DFT results

ZrCu2Si2 in Fmmm / DFT-PBEsol (remark: doubtful: it relaxed to a cell whose proportions differ from the given one's by over 8%) / unit cell volume (20 atoms) 281.4 Å³
magnesium germanium arsenide in I-42d / DFT-PBEsol / unit cell volume 393.6 Å³ / number of atoms in the cell 16
K2NbSbO6 in Fm-3m / DFT-PBEsol / unit cell volume 503.9 Å³ / number of atoms in the cell 40
Bi2TeS in P3m1 / DFT-PBE / unit cell volume (12 atoms) 394.8 Å³
CsBa2Ta3O10 in P4/mmm / DFT-r2SCAN / unit cell volume (16 atoms) 249.6 Å³
Ba2Sc2O5 in Pbam / DFT-r2SCAN / unit cell volume (Z = 2) 281.5 Å³
TlAgTe2 in I-4m2 / rev-vdW-DF2 / unit cell volume (Z = 2) 234.3 Å³
Sn3Zr2SSe9 in P3m1 / r2SCAN+rVV10 / unit cell volume (Z = 1) 386.2 Å³
CaAl2Ge2O8 in P-3 / DFT-PBEsol / unit cell volume 178.1 Å³ / number of atoms in the cell 13
Cs2RbKH4 in Cmmm / DFT-r2SCAN / unit cell volume 466.4 Å³ / number of formula units Z 2 / volume per atom 29.15 Å³
ThNiBeC in P4/nmm / DFT-r2SCAN / unit cell volume (8 atoms) 113.7 Å³
MnFe2Pt4Ni5 in Pmm2 / MACE-MPA-0 (machine-learned potential) / unit cell volume (Z = 1) 157.2 Å³